DFT results

Within DFT (r2SCAN), K2PdCl4 (potassium tetrachloropalladate(II)) (space group P4/mmm) is found to have a unit cell volume (7 atoms) of 204.4 Å³.